## hexagonal Ga3 Rh1 Sc8 in No. 186
DFT-r2SCAN results
solar absorptance at zero transmittance: 45 %
luminous transmittance T_lum for a 10 nm thin film: 25 %
hyperbolic bandwidth: 0.00 eV
avg. Im ε_inter for λ from 800 to 2500 nm: 38

## Y4Ge3 in I-43d
DFT-r2SCAN results
solar absorptance at zero transmittance: 51 %
luminous transmittance T_lum for a 10 nm thin film: 30 %
avg. Im ε_inter for λ from 800 to 2500 nm: 24